{"formula": "hexagonal Nb₃MnP₄", "sg": "P-6m2, #187", "xc": "r2SCAN+rVV10", "cell volume V [Å³]": 247.2, "number of formula units Z": 2}
{"formula": "BaAuIn2Si", "sg": "Fmm2", "xc": "PET-OMat-S (machine-learned potential)", "cell volume V [Å³]": 519.9, "number of atoms in the cell": 20, "volume per atom [Å³]": 26.00}
{"formula": "monoclinic Na₄MgSi₂Se₆", "sg": "C2, #5", "xc": "r2SCANh", "cell volume V (Z = 2) [Å³]": 610.5}
{"formula": "CdZnSSe", "sg": "P3m1", "xc": "DFT-PBE", "cell volume V [Å³]": 99.35, "number of formula units Z": 1}
{"formula": "monoclinic Ba₃In₂As₃P", "sg": "C2, #5", "xc": "PET-OMat-S (machine-learned potential)", "cell volume V (Z = 4) [Å³]": 1181, "volume per atom [Å³]": 32.81}
{"formula": "tetragonal yttrium tantalate", "sg": "P-4m2, #115", "xc": "SevenNet-l3i5 (machine-learned potential)", "cell volume V [Å³]": 69.70, "number of atoms in the cell": 6}
{"formula": "MnFeNi", "sg": "Cm", "xc": "DFT-PBE", "cell volume V [Å³]": 66.04, "number of formula units Z": 2}
{"formula": "S", "sg": "Pm-3m", "xc": "PET-MAD-S 1.6 (machine-learned potential)", "cell volume V (1 atom) [Å³]": 17.06}